Calculated properties

hexagonal NaLi2CuS2 (space group P-6m2, #187) was studied in GGA-PBEsol, where its volume of the conventional unit cell (Z = 1) equals 90.87 Å³.
Within GGA-PBEsol, trigonal Ga3Al3As5Sb (space group P3m1, #156) is found to have a unit cell volume (12 atoms) of 284.6 Å³.
Within r²SCAN, NiAs-type NiTe is found to have a volume of the unit cell (Z = 2) of 72.97 Å³ and a volume per atom of 18.24 Å³.
tetragonal Zn3S2F2 (space group I-4m2, #119) was studied in r²SCAN, where its conventional cell volume equals 471.2 Å³ and its number of formula units Z equals 4.